Within r2SCAN meta-GGA, tetragonal Ca2GaIr4Si3 (space group P-4m2) is found to have a principal EFG component V_zz at the Ca site of 1.30 ×10²¹ V/m², a η of the EFG at Ca of 0.08, a Ca quadrupolar coupling constant C_Q (absolute value) of 1.29 MHz, a highest ν_NQR(Ca) of 0.276 MHz, a principal EFG component V_zz at the Ga site of -1.88 ×10²¹ V/m² and a η of the EFG at Ga of 0.00.
trigonal Ga2K2O7Sb2 (space group P-3m1) was studied in r2SCAN shifted to the HSE06 gap, where its ordinary index n_o at 589 nm (E ⊥ c) equals 1.84 and its c-axis refractive index at 589 nm equals 1.78.